{"compound": "Sr4Fe3InO12", "space_group": "Im-3m", "method": "r2SCAN+U", "real permittivity ε′ at 633 nm": 3.8, "imaginary dielectric function ε2(633 nm)": 2.8}
{"compound": "W6MoCr", "space_group": "Cmmm", "method": "r²SCAN", "real permittivity ε′ at 633 nm": 3.6, "imaginary dielectric function ε2(633 nm)": 25}